non-crystalline SiO2-CaO-P2O5 (34.1 mol% CaO and 9.9 mol% P2O5, balance SiO2)
functional: r2SCAN+rVV10
remark: a learned potential made the glass
harmonic c_V at 500 K: 0.923 J g⁻¹ K⁻¹
harmonic c_V at 600 K: 0.976 J g⁻¹ K⁻¹

ZnSc2S4 (Fd-3m), Li on Zn's site, in the growth that favours it most
functional: r2SCAN with HSE06 band edges
formation energy in the 0 charge state with the Fermi level at the valence band maximum: 1.15 eV
formation energy in the -1 charge state with the Fermi level at the valence band maximum: 1.20 eV

Li (111) grown on ZrRh3 (111), lattice match 3
functional: r2SCAN+rVV10
W_sep: 2.40 J/m^2
smallest cross-interface atomic separation: 2.45 Å
contact potential difference: -1.61 eV

Sr3Pd8Zn (#160)
functional: r²SCAN
atomic volume: 19 Å³ per atom

ZrPt5Al (#123)
functional: r²SCAN
spectral reflectance R(λ) at 450 nm: 64 %
spectral reflectance R(λ) at 550 nm: 61 %
spectral reflectance R(λ) at 633 nm: 59 %
spectral reflectance R(λ) at 650 nm: 59 %

Sr3CoTa2O9 (P-3m1)
functional: r2SCAN+U and HSE06
remark: has imaginary modes
electronic contribution to the dielectric constant: 4.13
refractive index: 2.03
birefringence δ: 0.013
normal-incidence reflectivity from ε_∞: 0.116
α_e: 23.6 Å³ per formula unit
highest longitudinal-optic (LO) polar mode frequency: 875 cm-1

HgMnS2 (R-3m)
functional: r²SCAN
remark: has imaginary modes; may be too low, without LO-TO splitting
upper limit of the phonon spectrum: 378 cm-1

PtPdGeSi (P4mm)
functional: HSE
lowest zone-center optical phonon frequency (negative if imaginary): 112.3 cm-1

MnPd3 (#139)
functional: r²SCAN
fractional change in magnetic moment per fractional change in volume: 0.28
modulus of hydrostatic compression: 159 GPa

BaCd5 (#191), cell parameters taken from BaAg5
functional: GGA-PBEsol
remark: doubtful
electronic density of states near the Fermi level (within about 0.2 eV): 0.359 states/eV per atom

ordered Ba0.5Sr0.5O (#123)
functional: HSE
calculated direct gap E_g^dir: 3.61 eV
calculated band gap in the presence of spin-orbit coupling: 3.47 eV
calculated minimum direct band gap with spin-orbit coupling: 3.49 eV

ordered Sc0.75Al0.25N (#65)
functional: GGA-PBEsol
atomic volume: 11 Å³ per atom

RbKCd2Sb2 (#164)
functional: HSE12
calculated minimum vertical band gap: 0.970 eV

YBiO2I2, Te_I (next to 1 Bi, 4 I, 4 O and 4 Y) in a sheet, site fraction 1/8
functional: HSE
remark: doubtful: the run may have ended in a false, metastable or unconverged electronic or spin state
calculated largest energy gap near the Fermi level: 1.736 eV
calculated HOMO-LUMO gap: 0.000 eV

NaTlMnI6 (P312)
functional: HSE
calculated bandgap: 0.2 eV

γ-CuBr (F-43m)
functional: HSE06+D3
magnetic moment per atom: 0.0 Bohr magnetons per atom

SrLaTe2 (P4/mmm)
functional: r2SCAN+rVV10
crystallographic density D_x: 5.73 g/cm^3
energy above the lowest-energy combination of other phases: 34 meV/atom
cohesive energy per atom: 4.70 eV/atom
Fermi-level density of states: 0.40 per eV per atom

LaTiAu2Ga (I-4m2)
functional: GGA-PBEsol
lowest zone-center optical phonon frequency (negative if imaginary): 71.37 cm-1
ρ_ph(300 K) in the ab plane: 71.89 μΩ cm
phonon resistivity ρ_ph parallel to c at room temperature: 133.1 μΩ cm
electron-phonon coupling constant λ: 0.483
average distance an electron travels between collisions at room temperature: 2.675 nm

ordered TiI0.5Br1.5 (#31)
functional: r2SCAN+U+rVV10
convex hull distance ΔE_hull: 11 meV/atom
crystallographic density D_x: 4.35 g/cm^3
ΔH_f (incl. SOC): -1.335 eV/atom

coesite (silicon dioxide) (#15), S_O, Wyck. 8f, x/a = 0.21, y/b = 0.46, z/c = 0.98
functional: r2SCAN with HSE06 band edges
remark: further charges may be stable
unpaired electron count at charge +2: 0.00
unpaired electron count at charge +1: 1
unpaired electron count at charge 0: 0.00

V4Mn2Ge3C3 (C2/c)
functional: r²SCAN
magnetic moment per atom: 0.0 Bohr magnetons per atom

Al4Cr2O9 (#165), (01-11) facet, a half-occupied layer of O termination above Al, a half-occupied layer of O and O
functional: r2SCAN+U
γ_surf: 2.1 J/m^2

Rb5NaF6 (#12)
functional: r²SCAN
calculated bandgap: 6.3 eV

Mg3IrAg2In3 (#189)
functional: r²SCAN
zz component of the Mg electric-field-gradient tensor in its principal axis system: 1.35 ×10²¹ V/m²
EFG asymmetry parameter η at the Mg site: 0.62
magnitude of C_Q(Mg): 6.48 MHz
highest NQR transition frequency for Mg: 1.83 MHz
EFG asymmetry parameter η at the Ag site: 0.00

Pb3SI3Br (#11)
functional: r2SCAN+rVV10
magnitude of C_Q(Br): 71.9 MHz
highest NQR transition frequency for Br: 36.0 MHz

Ga3Al3P2Sb4 (P3m1)
functional: r²SCAN
unit cell dimension a: 4.184 Å
c: 20.77 Å
crystallographic density D_x: 4.426 g/cm^3
mean NN distance: 2.517 Å

Na2HfWO6 (R-3)
functional: HISS+SOC
lowest zone-center optical phonon frequency (negative if imaginary): 33.64 cm-1

NaBaAgSnSe4 (#82)
functional: r2SCAN+rVV10
atomic volume: 29 Å³ per atom

wolframite-type MgWO4 (P2/c), F on O's site, site 4g at 0.28 0.39 0.06
functional: HSE
remark: further charges may be stable
(0/+) CTL above the VBM: 3.94 eV
(0/+) CTL below the CBM: 0.90 eV

TlMg6Zn7Te7Se7 (#146), (11-20) facet
functional: r²SCAN
γ_surf: 0.4 J/m^2

BaLa2Se3 (#164), +3.6% [11-20]/[0001] shear strain
functional: PET-MAD-S 1.6 (machine-learned potential)
lowest zone-center optical phonon frequency (negative if imaginary): 65.31 cm-1

CrCo5 (Amm2)
functional: r²SCAN
μ_Cr: -2.10 μ_B